Calculated properties

Co10MoWSi8 (space group I4/mmm)
functional: PBEsol+DMFT
largest screened d-shell local moment in the paramagnetic phase: 0.271 μ_B
largest instantaneous d-shell magnetic moment: 1.744 μ_B
quasiparticle mass renormalization: 1.464

AgAu (space group Pmma), lattice parameters set to PdAu values
functional: N12
lowest zone-centre optic mode frequency (negative when imaginary): 63.62 cm^-1